NiRb₂Br₅ [I4mm] was studied in MACE-MPA-0 (machine-learned potential), where its conventional cell volume (Z = 2) equals 576.4 Å³.
Within r²SCAN+rVV10, YLa₄Te₅ [I4/m] is found to have a cell volume V of 654.8 Å³ and a number of atoms in the cell of 20.
Zn₂LuSrSi₂ [P3̄m1] was studied in LDA, where its cell volume V (6 atoms) equals 119.0 Å³.
Ba3PdIn2 [Pnma] was studied in r²SCAN, where its unit cell volume equals 928.6 Å³, its number of atoms in the cell equals 24 and its volume per atom equals 38.69 Å³.
PbAgY [P6₃/mmc] was studied in SevenNet-0 (machine-learned potential) (remark: doubtful: it relaxed to a cell whose proportions differ from the given one's by over 8%), where its unit cell volume (Z = 2) equals 147.1 Å³.
Within GGA-PBEsol, CaP [C2/m] is found to have a volume of the unit cell (8 atoms) of 173.6 Å³.
ZnCd₂STe₂ [Imm2] was studied in MACE-MPA-0 (machine-learned potential), where its cell volume V (Z = 2) equals 368.0 Å³.
SnAu₂Cu₃ [C2] was studied in vdW-DF3-opt2, where its unit-cell volume (Z = 2) equals 185.1 Å³ and its volume per atom equals 15.43 Å³.
Within r²SCAN, orthorhombic K₃SbS₄ is found to have a volume of the conventional unit cell (32 atoms) of 942.1 Å³.
Within r²SCAN, GaRbAsH [P6₃mc] is found to have a unit cell volume (Z = 2) of 184.6 Å³.
TiCu7 [Fm-3m] was studied in optB86b-vdW, where its cell volume V equals 396.0 Å³, its number of atoms in the cell equals 32 and its volume per atom equals 12.38 Å³.
CoCuSrF₇ [C2/c] was studied in HSE, where its cell volume (Z = 4) equals 579.6 Å³.